Simulation summary

- double perovskite CaMnTi2O6 [P4_2mc, No. 105]: r²SCAN+U V/N 10.8 Å³ per atom
- TlScTe2 [P63/mmc]: r²SCAN+rVV10 V/N 31.1 Å³ per atom
- CoPd7 [Fm-3m, No. 225]: EAM (force field) V/N 14.3 Å³ per atom
- Mg2Ge2P3As [Pm, No. 6]: SevenNet-0 (machine-learned potential) V/N 23.6 Å³ per atom